First-principles data

Calculations on orthorhombic Ga2Al2PSbAs2 (Fmm2) with WC yield a unit cell volume of 756.5 Å³ and a number of formula units Z of 4.
With r2SCAN meta-GGA, we obtain for orthorhombic La4NiGa3 (Pmm2) a unit cell volume of 211.6 Å³ and a number of atoms in the cell of 8.
Calculations on MgAl2O4 (Cmcm) with rigid-ion Morse (force field) yield a unit cell volume of 238.2 Å³ and a number of formula units Z of 4.
With r2SCAN meta-GGA, we obtain for orthorhombic LiGdHfO4 (Pbcm) a unit cell volume of 365.4 Å³ and a number of formula units Z of 4.
With MACE-MPA-0 (machine-learned potential), we obtain for Ni3Au (Imm2) a unit cell volume of 102.4 Å³ and a number of formula units Z of 2.
With PET-OMat-S (machine-learned potential), we obtain for NiAs-type platinum monobismuthide a unit cell volume of 94.42 Å³, a number of atoms in the cell of 4 and a volume per atom of 23.60 Å³.
Calculations on tetragonal Zn5Se4Te (I-4m2) with DFT (PBEsol) yield a unit cell volume (20 atoms) of 469.3 Å³.
With r2SCAN meta-GGA, we obtain for rhombohedral Ga7AlP4As4 (R3m) a unit cell volume (hexagonal axes) of 1031 Å³ and a number of formula units Z of 3.
Calculations on cubic Si3TiO8 (P-43m) with MACE-MPA-0 (machine-learned potential) yield a unit cell volume (Z = 1) of 96.97 Å³ and a volume per atom of 8.081 Å³.
Calculations on tetragonal AuPO4 (gold(III) phosphate) (I-4) with r2SCAN meta-GGA yield a unit cell volume of 149.4 Å³ and a number of formula units Z of 2.
Calculations on Pb2Sc8N7 (P63/mmc) with r2SCAN+rVV10 yield a unit cell volume (Z = 2) of 477.7 Å³.
With TM, we obtain for B2 RhGa (Pm-3m) a unit cell volume (2 atoms) of 27.03 Å³ and a volume per atom of 13.51 Å³.
Calculations on MgCd4SeTe4 (R3m) with r2SCAN meta-GGA yield a unit cell volume (hexagonal axes) of 1011 Å³, a number of formula units Z of 3 and a volume per atom of 33.69 Å³.
Calculations on tetragonal Co2TeO6 (P4_2/mnm) with r2SCAN meta-GGA yield a unit cell volume of 171.9 Å³ and a number of atoms in the cell of 18.
With DFT-LDA, we obtain for PtS (P42/mmc) a unit cell volume of 71.51 Å³ and a number of atoms in the cell of 4.
Calculations on rhombohedral Ti2Ru2Si (R-3m) with r2SCAN meta-GGA yield a unit cell volume (hexagonal axes) of 420.0 Å³ and a number of atoms in the cell of 30.
Calculations on tetragonal Hg5SSe4 (I-4) with r2SCAN meta-GGA yield a unit cell volume (20 atoms) of 576.1 Å³.
Calculations on tetragonal InGa3P2Sb2 (P-4m2) with DFT (PBEsol) yield a unit cell volume of 203.9 Å³, a number of formula units Z of 1 and a volume per atom of 25.49 Å³.
Calculations on trigonal Ni2Mn (P-3m1) with r2SCAN meta-GGA (remark: not the ground state; doubtful) yield a unit cell volume (Z = 1) of 35.03 Å³.
Calculations on orthorhombic ScGe2NbO6 (Amm2) with DFT (PBEsol) yield a unit cell volume of 266.7 Å³ and a number of formula units Z of 2.
With DFT (PBEsol), we obtain for Pb3ZnSe2Te2 (Pmm2) (remark: doubtful: two programs disagree under PBEsol) a unit cell volume of 237.3 Å³ and a number of formula units Z of 1.
Calculations on Lu2MoO6 (C2/c) with r2SCAN meta-GGA yield a unit cell volume (Z = 8) of 877.0 Å³ and a volume per atom of 12.18 Å³.
With DFT-LDA, we obtain for tetragonal MgNiSi (P4/nmm) a unit cell volume (Z = 2) of 86.20 Å³.
Calculations on monoclinic In3Ga5P6AsSb (Cm) with DFT (PBE) yield a unit cell volume of 778.0 Å³ and a number of formula units Z of 2.